{"formula": "GaVO4", "sg": "Cmcm", "case": "Ga vacancy", "xc": "r2SCAN with HSE06 band edges", "remark": "further charges may be stable", "luminescence band width at room temperature for capture of an electron by the defect with charge -2 [eV]": 0.75}